Formula, Space group, Functional, Volume per atom [Å³/atom]
Ba₄Ge₂SeS₇, P1, r²SCAN, 28.5
Cs₅RbZnCoO₅, Cm, r²SCAN+U+rVV10, 24.7
NiRu₄Al₅, P4/mmm, r²SCAN, 13.0
Li₂YUF₈, I4̄, r²SCAN+U, 12.8